Calculated properties

RbAu intermetallic (P63/mmc) / r2SCAN / total spin moment per formula unit: 0.00 μB
Sr2Pt3 intermetallic (R-3m) / r2SCAN / total spin moment per formula unit: 0.00 μB
MgNi3InSe2 (magnesium nickel indium selenide) (R-3m) / r2SCAN / total spin moment per formula unit: 0.00 μB
KRuO3 (potassium ruthenium oxide) (P21/m) / HSE06 (remark: another spin order may be lower) / total spin moment per formula unit: 1.0 μB
MgCuF4 (magnesium copper fluoride) (P21/c) / PBEsol / total spin moment per formula unit: 1.00 μB
AcAtCr15O64Sr15 (P-4) / r2SCAN / total spin moment per formula unit: 0.00 μB
orthorhombic perovskite CaO3Zr / r²SCAN+rVV10 / total spin moment per formula unit: 0.00 μB
Tl2MoF6 (thallium molybdenum fluoride) (P-3m1) / r²SCAN+U (remark: the magnetic order is undecided) / total spin moment per formula unit: 2.00 μB
Na7BiS2 (sodium bismuth sulfide) (I41md) / r²SCAN+rVV10 / total spin moment per formula unit: 0.00 μB
MgF2 (magnesium fluoride) (Fd-3m) / r2SCAN / total spin moment per formula unit: 0.00 μB
PaPdGa4Ge (protactinium palladium gallium germanide) (P4/mmm) / r2SCAN / total spin moment per formula unit: 0.00 μB
Cl5Cs2MoO (I4mm) / r2SCAN (remark: another spin order may be lower) / total spin moment per formula unit: 1.00 μB
γ-O7Si2Y2 / r2SCAN / total spin moment per formula unit: 0.00 μB
ErMg2S2Se (P-3m1) / r2SCAN (remark: 4f moments left out) / total spin moment per formula unit: 0.00 μB
InSnTe2 (indium tin telluride) (R-3m) / r²SCAN+rVV10 / total spin moment per formula unit: 0.00 μB
C3Hf5N2 (R-3m) / r2SCAN / total spin moment per formula unit: 0.00 μB